Calculated properties

Formula  Space group  Theory  Remark  Highest-frequency Γ mode without LO–TO splitting [cm⁻¹]
cubic AgCuInY  #216  PET-MAD-S 1.6 (machine-learned potential)  without LO-TO splitting  164